Calculated properties

BiTa2O6F in Imma
functional: r2SCAN
average electronic dielectric constant: 5.01

Cu2ZnSiTeSe3 in Cm
functional: r2SCAN
average electronic dielectric constant: 9.10

In2WO4 in P-3m1
functional: r²SCAN+U and r²SCAN
average electronic dielectric constant: 4.98

ordered AlTeI0.5Br0.5 in Cm
functional: r2SCAN
average electronic dielectric constant: 4.40
average static dielectric constant: 6.0
mean polar phonon frequency: 25 meV
mean phonon energy: 20 meV